Computed values

r²SCAN predicts that CuSiAsS in Pca21 has a unit cell volume of 304.3 Å³ and a number of atoms in the cell of 16.
r2SCAN+rVV10 predicts that orthorhombic NiNb2S5 in Cmcm, no. 63 has a unit cell volume of 630.1 Å³ and a number of formula units Z of 4.
GGA-PBEsol gives orthorhombic Ru5Cr in Cmmm, no. 65 a unit cell volume of 157.0 Å³ and a number of atoms in the cell of 12.
MACE-MPA-0 (machine-learned potential) gives tetragonal V4K3CsN8 in P-4m2, no. 115 a unit cell volume of 286.2 Å³, a number of formula units Z of 1 and a volume per atom of 17.89 Å³.
r²SCAN gives tetragonal Co3V2 in I4/mmm, no. 139 a unit cell volume (Z = 2) of 114.3 Å³ and a volume per atom of 11.43 Å³.
SCAN+rVV10 predicts that tetragonal Hg2STe in P-4m2, no. 115 has a unit cell volume of 118.1 Å³, a number of formula units Z of 1 and a volume per atom of 29.52 Å³.
r²SCAN predicts that hexagonal BN in P63mc, no. 186 has a unit cell volume (Z = 8) of 180.3 Å³.
PET-MAD-S 1.6 (machine-learned potential) gives tetragonal Sc5N4P in I4/m, no. 87 a unit cell volume (20 atoms) of 255.0 Å³.
PET-OMat-S (machine-learned potential) predicts that RhRu2Ag in P3m1 has a unit cell volume of 59.32 Å³, a number of formula units Z of 1 and a volume per atom of 14.83 Å³.
r2SCAN+rVV10 predicts that monoclinic PtWSe4 in P2/m, no. 10 has a unit cell volume of 130.8 Å³ and a number of atoms in the cell of 6.
PET-OMAD-S (machine-learned potential) gives trigonal Te in P3121, no. 152 a unit cell volume of 95.43 Å³ and a number of atoms in the cell of 3.
PET-OMat-S (machine-learned potential) predicts that Mo3CrN4 in P-6m2 has a unit cell volume (Z = 1) of 76.92 Å³.
r²SCAN gives tetragonal Pa2PbO6 in I4/mmm, no. 139 a unit cell volume (18 atoms) of 251.8 Å³.
r2SCAN+rVV10+SOC predicts that monoclinic Pb3CaBa2S6 in C2/m, no. 12 has a unit cell volume (24 atoms) of 668.8 Å³.
r2SCAN+rVV10 gives CaMoO4 in I41/amd a unit cell volume of 352.6 Å³, a number of atoms in the cell of 24 and a volume per atom of 14.69 Å³.
DFT-LDA predicts that tetragonal RuV3Si8 in P4/mmm, no. 123 has a unit cell volume (Z = 1) of 146.5 Å³.
BLYP predicts that tetragonal PbZnTe2 in P-4m2, no. 115 has a unit cell volume (4 atoms) of 164.1 Å³.
DFT-LDA predicts that tetragonal NaCsS in P4/nmm, no. 129 has a unit cell volume (6 atoms) of 166.5 Å³.
r²SCAN gives monoclinic Li3WO5H in Cc, no. 9 a unit cell volume (40 atoms) of 358.4 Å³ and a volume per atom of 8.960 Å³.
PET-OMAD-S (machine-learned potential) gives ZrN in P63/mmc a unit cell volume of 46.93 Å³ and a number of atoms in the cell of 4.
r2SCANh gives rhombohedral InLaH6 in R-3, no. 148 a unit cell volume (hexagonal axes, 24 atoms) of 254.2 Å³.
r2SCAN+rVV10 gives CrIr in Cmmm a unit cell volume of 102.0 Å³, a number of formula units Z of 4 and a volume per atom of 12.75 Å³.
r2SCAN+rVV10 gives monoclinic W2Na3Br9 in Cm, no. 8 a unit cell volume (Z = 2) of 775.3 Å³.
r²SCAN gives orthorhombic Sc3Ge2S in Immm, no. 71 a unit cell volume (Z = 2) of 238.2 Å³ and a volume per atom of 19.85 Å³.
SevenNet-0 (machine-learned potential) gives monoclinic Ge11C in Cm, no. 8 a unit cell volume (24 atoms) of 507.6 Å³.
r²SCAN gives monoclinic ReRuO4 in P21, no. 4 a unit cell volume (Z = 2) of 127.9 Å³ and a volume per atom of 10.66 Å³.
r²SCAN predicts that monoclinic ordered Hg0.5Zn0.5SnS2 in C2/m, no. 12 has a unit cell volume (16 atoms) of 365.1 Å³.
GGA-PBEsol gives RuPt2Al4 in R-3m a unit cell volume (hexagonal axes) of 315.0 Å³ and a number of atoms in the cell of 21.
r²SCAN gives orthorhombic CdCoRhSc in Imm2, no. 44 (remark: doubtful) a unit cell volume (8 atoms) of 128.2 Å³ and a volume per atom of 16.02 Å³.
r²SCAN predicts that CdSnZn2Te4 in I-4 has a unit cell volume (Z = 2) of 545.0 Å³.
DFT-LDA predicts that rhombohedral SnZnLa2O6 in R-3, no. 148 has a unit cell volume (hexagonal axes) of 377.5 Å³ and a number of atoms in the cell of 30.
GGA-PBEsol gives tetragonal Co2IrTi in P4/mmm, no. 123 a unit cell volume of 48.46 Å³ and a number of atoms in the cell of 4.